Simulation summary

HSE06 hybrid DFT predicts that N2Sr6Te3 (No. 139) has a calculated band gap of 1.63 eV. r²SCAN+U gives double perovskite NiO6ReSr2 a site moments (Ni) of 1.73 μB and a site moments (Re) of 0.47 μB. r2SCAN meta-GGA predicts that CuGa2Gd3Mg3 (No. 189) has an electrons per atom (filled shells, Ga 4s) of 1.3, a band centre from the Fermi level (filled shells, Ga 4s) of -6.04 eV, an electrons per atom (filled shells, Ga 4p) of 2.8 and a band centre from the Fermi level (filled shells, Ga 4p) of -1.44 eV. r2SCAN meta-GGA predicts that Co2MoRu (No. 123) (remark: With all its spins parallel, the crystal lies 36 meV per spin above this order in r2SCAN, which is far less than in the model. So its spins don't follow the model, and none of these values can be relied on) has a mean spins with what they induce (Co) of 1.05 μB.